## La4Ni3Pb4 in R3
r²SCAN results
single-crystal elastic constant C15: -4.5 GPa

## SrYCuTe2Se in Cmcm
r2SCAN+rVV10 results
single-crystal elastic constant C11: 97.2 GPa
single-crystal elastic constant C12: 33.6 GPa
single-crystal elastic constant C13: 22.8 GPa
single-crystal elastic constant C22: 78.5 GPa
single-crystal elastic constant C23: 31.8 GPa
single-crystal elastic constant C33: 101 GPa

## C8H18MnN16O6 in P-1
r2SCAN+rVV10 results
single-crystal elastic constant C44: 3.5 GPa
single-crystal elastic constant C55: 27.7 GPa
single-crystal elastic constant C66: 4.1 GPa
single-crystal elastic constant C14: 1.4 GPa
single-crystal elastic constant C15: 1.5 GPa
single-crystal elastic constant C16: 1.9 GPa

## vanadium(II) phosphate (V3(PO4)2) in P21/c
r2SCAN+U results
single-crystal elastic constant C46: 1.0 GPa

## Bi3AsTe3 in P21/m
r2SCAN+rVV10 results
single-crystal elastic constant C11: 37.8 GPa
single-crystal elastic constant C12: 24.6 GPa
single-crystal elastic constant C13: 8.2 GPa
single-crystal elastic constant C22: 76.7 GPa
single-crystal elastic constant C23: 8.2 GPa
single-crystal elastic constant C33: 76.7 GPa

## magnesium vanadium oxide MgVO2 in R-3m
r2SCAN+U results
single-crystal elastic constant C11: 311 GPa
single-crystal elastic constant C12: 87.5 GPa
single-crystal elastic constant C13: 110 GPa
single-crystal elastic constant C33: 344 GPa
single-crystal elastic constant C44: 140 GPa
single-crystal elastic constant C14: 16.7 GPa

## iron oxide Fe17O18 in P-1
r2SCAN+U results
single-crystal elastic constant C11: 264 GPa
single-crystal elastic constant C12: 118 GPa
single-crystal elastic constant C13: 125 GPa
single-crystal elastic constant C22: 247 GPa
single-crystal elastic constant C23: 123 GPa
single-crystal elastic constant C33: 253 GPa

## PtAu3Zn8 intermetallic in Fmmm
r²SCAN results
single-crystal elastic constant C11: 59.4 GPa
single-crystal elastic constant C12: 72.5 GPa
single-crystal elastic constant C13: 85.1 GPa
single-crystal elastic constant C22: 168 GPa
single-crystal elastic constant C23: 116 GPa
single-crystal elastic constant C33: 153 GPa

## Y4Co4Ga intermetallic in C2/m
r²SCAN results
single-crystal elastic constant C11: 92.2 GPa
single-crystal elastic constant C12: 64.5 GPa
single-crystal elastic constant C13: 60.9 GPa
single-crystal elastic constant C22: 139 GPa
single-crystal elastic constant C23: 60.1 GPa
single-crystal elastic constant C33: 122 GPa

## MgPt6Bi intermetallic in P4/mmm
r²SCAN results
single-crystal elastic constant C11: 266 GPa
single-crystal elastic constant C12: 167 GPa
single-crystal elastic constant C13: 161 GPa
single-crystal elastic constant C33: 253 GPa
single-crystal elastic constant C44: 62.2 GPa
single-crystal elastic constant C66: 80.4 GPa

## C9H9N3O6RbS2V in P-1
r2SCAN+rVV10 results
single-crystal elastic constant C44: 9.1 GPa
single-crystal elastic constant C55: 4.6 GPa
single-crystal elastic constant C66: 5.3 GPa
single-crystal elastic constant C14: 0.3 GPa
single-crystal elastic constant C15: 0.3 GPa
single-crystal elastic constant C16: -0.1 GPa

## Ag(AsF6)2 in P-1
r2SCAN+rVV10 results
single-crystal elastic constant C24: 1.1 GPa
single-crystal elastic constant C25: -0.8 GPa
single-crystal elastic constant C26: 1.6 GPa
single-crystal elastic constant C34: 3.7 GPa
single-crystal elastic constant C35: -1.0 GPa
single-crystal elastic constant C36: -3.8 GPa

## hcp indium
r²SCAN results
single-crystal elastic constant C11: 45.3 GPa
single-crystal elastic constant C12: 41.3 GPa
single-crystal elastic constant C13: 35.2 GPa
single-crystal elastic constant C33: 51.6 GPa
single-crystal elastic constant C44: -0.2 GPa

## Co2Ni2Ir intermetallic in C2/m
r²SCAN results
single-crystal elastic constant C44: 146 GPa
single-crystal elastic constant C55: 89.0 GPa
single-crystal elastic constant C66: 131 GPa
single-crystal elastic constant C15: 51.4 GPa
single-crystal elastic constant C25: 4.1 GPa
single-crystal elastic constant C35: -52.9 GPa

## zirconium iridium antimonide Zr6IrSb2 in P-62m
r²SCAN results
single-crystal elastic constant C11: 214 GPa
single-crystal elastic constant C12: 93.2 GPa
single-crystal elastic constant C13: 82.7 GPa
single-crystal elastic constant C33: 192 GPa
single-crystal elastic constant C44: 80.9 GPa

## calcium titanium oxide Ca2Ti3O8 in C2/m
r²SCAN results
single-crystal elastic constant C46: -4.1 GPa